compound	space group	method	result
monoclinic KNpF5 (potassium neptunium fluoride)	No. 15	r2SCAN	unit cell volume (Z = 4) 625.0 Å³
V4W4Mo3	I4/mmm	r2SCAN	unit cell volume (Z = 2) 325.8 Å³
L12 ScAl3	-	revPBE	unit cell volume 70.20 Å³; number of formula units Z 1
trigonal SnB6Se8	No. 164	r²SCAN+rVV10	unit cell volume 271.5 Å³; number of atoms in the cell 15; volume per atom 18.10 Å³
monoclinic Pt5P2 (platinum phosphide)	No. 15	r2SCAN	unit cell volume (Z = 4) 432.9 Å³
monoclinic YSc3Al2N6 (yttrium scandium aluminum nitride)	No. 8	PBE	unit cell volume (Z = 2) 277.0 Å³; volume per atom 11.54 Å³
orthorhombic SrHfSnS5 (strontium hafnium tin sulfide)	No. 74	r2SCAN	unit cell volume 732.8 Å³; number of formula units Z 4
orthorhombic Nb-Pd-Ag compound Nb4PdAg	No. 65	rMS-RPBEl	unit cell volume (12 atoms) 204.4 Å³